According to HSE06 with r2SCAN's spin-orbit shift, monolayer BiOCl stacked on monolayer BiITe has a calculated upper sheet's gap of 3.51 eV.
According to HSE06 with r2SCAN's spin-orbit shift, monolayer MgBr₂ stacked on monolayer BiITe has a calculated upper sheet's gap of 5.90 eV.